compound & symmetry & method & result \\
\hline
trigonal AlFe$_{8}$Ta$_{2}$Ti & P3m1 & r2SCAN meta-GGA & mean Bader basin volume (Ti) 10.2 Å³; mean Bader basin volume (Ta) 15.8 Å³; mean Bader basin volume (Fe) 13.2 Å³; mean Bader basin volume (Al) 10.0 Å³ \\
monoclinic Li$_{2}$VO$_{4}$H & P2$_{1}$ & r2SCAN+rVV10 & net moment 0.00 μB/atom \\